Calculated properties

UNi4Sn(110) slab [F-43m, cubic], outermost layer half a plane of Ni, subsurface UNi2Sn; DFT (r2SCAN); specific surface energy 1.49 J/m^2
Y2NbVO8 [I-4, tetragonal]; PET-MAD-S 1.6 (machine-learned potential); arithmetic mean of the Voigt and Reuss shear moduli 45.97 GPa; Hill Young's modulus E_H 124.5 GPa; highest zone-center phonon frequency of the computed cell 793.0 cm^-1; Poisson's ratio (Hill) 0.354; polycrystalline longitudinal elastic wave velocity v_l 6.316 km s⁻¹; transverse sound velocity v_t of the polycrystalline aggregate 3.000 km s⁻¹
BaIn2CrF8 [P-1, triclinic]; r²SCAN+U; mean atomic spin moment of chromium including its induced spin density 4 μB
Am3SbO3 [C2/m]; DFT (r2SCAN); density of states at the Fermi level 0.65 per eV per atom
La2BiSb4 [P-4m2]; r²SCAN+rVV10; ε_2^inter(0.5 eV) 72; ε_2^inter(0.75 eV) 46; ε_2^inter(1 eV) 23; ε_2^inter(1.25 eV) 17; ε_2^inter(1.5 eV) 13; ε_2^inter(2 eV) 16
cubic TaIr3(111)/rhombohedral LaAlO3(0001) Schottky contact, coincidence cell 3; r²SCAN+rVV10 with HSE06 band edges (remark: this method failed a lab check: a barrier's change between two metals on one substrate); n-type SBH 1.48 eV; p-type SBH 3.76 eV
Y7Ni2S2 [Imm2, orthorhombic]; DFT (r2SCAN); N_4d(E_F) of Y in states/(eV·Y atom) 0.74; N_3d(E_F) of Ni in states/(eV·Ni atom) 0.28; N_3p(E_F) of S in states/(eV·S atom) 0.049
Sc4ZrRh [C2/m, monoclinic]; DFT (r2SCAN); B_0 75 GPa